Within r²SCAN, Er3NiGaS7 (P6_3, no. 173) is found to have a formation energy of -1.75 eV/atom.